Calculated properties

formula; space group; system; theory; remark; result
magnesium hafnium nitride MgHf3N; Pm-3m; -; TPSS; -; volume 17.6 Å³/atom
cesium scandium molybdenum oxide CsScMo2O8; P-3m1; O_i; r2SCAN with HSE06 band edges; -; "zero-phonon transition energy for hole capture by the q = -1 defect 3.34 eV; lattice reorganization energy λ (h⁺ capture, initial q = -1) 2.46 eV"
yttrium iridium indium carbide Y2IrInC; P4/mmm; -; DFT (r2SCAN); metallic, and in good metals electrons carry most of the heat; "K/μ 2.25; speed of longitudinal sound waves 4.65 km s⁻¹; vt 2.46 km s⁻¹; Debye sound velocity vD 2.75 km s⁻¹; Debye temperature 301 K; amorphous limit of the lattice thermal conductivity 0.72 W/m-K"
ordered Sn0.25Ge0.75S; Pm; biaxial ε∥ = -1.2%, (001) plane; r2SCAN+rVV10; -; "cell length a 4.379 Å; cell parameter along the b axis 3.650 Å; cell length c 10.78 Å; density ρ 4.482 g cm⁻³; average nearest-neighbor distance 2.447 Å; shortest bond length from Sn to its first coordination sphere 2.599 Å"